{"formula": "U-Pd-Al compound UPd5Al2", "sg": "I4/mmm", "case": "(110) biaxial strain, ε_∥ = +2.25%, ε_⊥ = 0", "xc": "PBEsol+SOC", "near-Fermi-level density of states (DOS, window half-width ≈ 0.2 eV) [states/eV per atom]": 1.061, "max. atomic spin moment m_s [μB]": 1.676, "maximum absolute site-resolved orbital moment m_orb [μB]": 3.023}